Formula	Space group	Method	Result
Ag-Cu-Sn compound Ag$_2$CuSn	P2$_1$/m, no. 11	GGA-PBE	volume of the conventional unit cell 143.2 Å³; number of atoms in the cell 8
Li2TeBr6	R-3	rev-vdW-DF2	cell volume V (hexagonal axes) 740.6 Å³; number of atoms in the cell 27
Ti-Mn-Ir-Al compound TiMnIrAl	I$\bar{4}$m2, no. 119	r²SCAN	cell volume (Z = 2) 115.2 Å³
W-Ru compound WRu$_3$	Pmmn, no. 59	GGA-PBEsol	volume of the conventional unit cell 111.1 Å³; number of atoms in the cell 8; volume per atom 13.89 Å³
Hg$_3$Cs$_2$Te$_2$O$_{10}$	P$\bar{1}$, no. 2	r²SCAN	volume of the unit cell 334.7 Å³; number of atoms in the cell 17
hafnium zirconium palladium germanide (HfZrPd$_2$Ge$_4$)	P4mm, no. 99	r2SCAN+SOC	unit-cell volume 137.2 Å³; number of formula units Z 1; volume per atom 17.15 Å³
MoNbSe$_3$Te	P3m1, no. 156	optB88-vdW	unit-cell volume 141.4 Å³; number of formula units Z 1; volume per atom 23.57 Å³
Hf-Sc-Nb compound HfScNb$_2$	Cmm2, no. 35	vdW-DF2	cell volume V 171.6 Å³; number of atoms in the cell 8
Fr2ThO3	C2/m	r²SCAN	unit cell volume (Z = 4) 561.8 Å³; volume per atom 23.41 Å³
La-Ti-Pt-Al compound LaTiPt$_2$Al	I$\bar{4}$m2, no. 119	r²SCAN	volume of the conventional unit cell 200.8 Å³; number of formula units Z 2; volume per atom 20.08 Å³
SnGe$_2$O$_6$	C222, no. 21	r²SCAN	volume of the unit cell 330.4 Å³; number of atoms in the cell 18
Ta-W-Mo compound Ta$_3$W$_3$Mo$_2$	Cmm2, no. 35	EAM (force field)	cell volume V (Z = 2) 264.0 Å³
ordered AlP$_{0.5}$Sb$_{0.5}$	R3m, no. 160	GGA-PBEsol	cell volume (hexagonal axes, 12 atoms) 294.5 Å³
ordered Hf$_{0.5}$Zr$_{0.5}$GeO$_4$	C2/m, no. 12	MACE-MPA-0 (machine-learned potential)	conventional cell volume 272.9 Å³; number of atoms in the cell 24
lanthanum indium germanide (La$_2$InGe)	P4/mmm, no. 123	GGA-PBEsol	unit cell volume 108.0 Å³; number of formula units Z 1
Cr-Rh compound CrRh$_5$	Cm, no. 8	PET-OMat-S (machine-learned potential)	cell volume (12 atoms) 163.8 Å³
BiAsOS$_2$	Ima2, no. 46	vdW-DF3-opt1	cell volume 384.8 Å³; number of atoms in the cell 20; volume per atom 19.24 Å³
Hf$_3$SiC	Cmcm, no. 63	HSE	conventional cell volume (Z = 4) 329.2 Å³
potassium titanium sulfide (KTiS$_2$)	P$\bar{3}$m1, no. 164	PET-MAD-S 1.6 (machine-learned potential)	unit cell volume (Z = 1) 82.19 Å³
BaNiF4	C2/c	r2SCAN+U	unit cell volume 345.8 Å³; number of atoms in the cell 24; volume per atom 14.41 Å³
Zn3WO6	R3	r²SCAN	cell volume V (hexagonal axes, 30 atoms) 322.2 Å³
magnesium tin oxide (MgSn$_2$O$_3$)	C2/m, no. 12	LDA	unit cell volume 390.5 Å³; number of formula units Z 4
Sr-Mg-In compound Sr$_3$Mg$_7$In$_4$	C2/m, no. 12	r²SCAN	unit cell volume 780.1 Å³; number of formula units Z 2; volume per atom 27.86 Å³
K8(O2)(PO4)2	C2/m	r²SCAN	volume of the conventional unit cell 719.2 Å³; number of atoms in the cell 40; volume per atom 17.98 Å³
Li-Cu-Ag-Ga compound Li$_3$Cu$_2$Ag$_4$Ga$_3$	I4/mmm, no. 139	r²SCAN	unit-cell volume 349.2 Å³; number of formula units Z 2
thallium titanium tin fluoride (Tl$_4$TiSnF$_{12}$)	P$\bar{3}$m1, no. 164	LDA	conventional cell volume 271.5 Å³; number of formula units Z 1
CaGeB	P-6m2	r²SCAN	cell volume V (3 atoms) 49.68 Å³
GaBNP	Pmn21	GGA-PBEsol	volume of the conventional unit cell 92.85 Å³; number of formula units Z 2
titanium platinum silicide (TiPtSi)	F$\bar{4}$3m, no. 216	GGA-PBEsol	volume of the conventional unit cell 199.1 Å³; number of formula units Z 4; volume per atom 16.59 Å³
cesium sodium scandium hydride (Cs$_2$NaScH$_6$)	Fm$\bar{3}$m, no. 225	GGA-PBEsol	unit cell volume 698.2 Å³; number of formula units Z 4
Sc$_2$ZnGeO$_6$	R3, no. 146	r²SCAN	unit cell volume (hexagonal axes) 323.4 Å³; number of atoms in the cell 30; volume per atom 10.78 Å³
Ba$_{24}$RhB$_8$O$_{24}$P$_7$	P$\bar{3}$m1, no. 164	r²SCAN	unit-cell volume (64 atoms) 1427 Å³; volume per atom 22.30 Å³